monoclinic Y2PtGa in P2_1/m
functional: r²SCAN
shear modulus of elasticity: 27 GPa
Young's modulus (Y): 72 GPa

wurtzite indium bismuthide (10-10) surface, top layer InBi, then InBi
functional: r2SCAN+rVV10
mean of the two principal surface stresses (tension positive): 0.5 N/m